## tetragonal Ir2PdZr (P4/mmm, No. 123)
DFT (r2SCAN) results
conventional cell volume (4 atoms): 62.40 Å³

## orthorhombic AgLaPd2Pt2 (Imm2, No. 44)
DFT-PBEsol results
unit cell volume: 215.2 Å³
number of atoms in the cell: 12
volume per atom: 17.94 Å³

## orthorhombic AlBa2GaIn2Zn4 (Amm2, No. 38)
r2SCAN+rVV10 results
cell volume: 471.5 Å³
number of formula units Z: 2
volume per atom: 23.57 Å³

## Y6SbO12 (R-3)
DFT (r2SCAN) results
cell volume V (hexagonal axes): 773.5 Å³
number of formula units Z: 3

## orthorhombic AlAs2In3P2 (Pmm2, No. 25)
LAK results
volume of the unit cell (8 atoms): 212.6 Å³

## AgZn3GaSe5 (P1)
r2SCAN+rVV10 results
cell volume V: 465.2 Å³
number of atoms in the cell: 20

## Pb2ZnWO6 (Fm-3m)
PET-OMat-S (machine-learned potential) results
volume of the conventional unit cell (40 atoms): 533.9 Å³

## GeSiS (P-1)
r2SCAN+rVV10 results
cell volume V (Z = 26): 1739 Å³